r2SCAN+rVV10 predicts that the (111) surface of NaCa2YTe4 (P2/m) has a surface ionization energy of 5.0 eV.
HSE06 predicts that a (011)-oriented surface of monoclinic KPO₃NH₃ (No. 14) (outermost layer O, subsurface OH, from the bulk band edges) has a surface ionization energy of 7.0 eV.